## AuCu3-type ScIn3 [Pm-3m]
DFT-PBEsol results
unit cell volume: 88.44 Å³
number of atoms in the cell: 4

## Ga4GeSb2Se [I-42m]
PBE0 results
unit cell volume (Z = 2): 422.5 Å³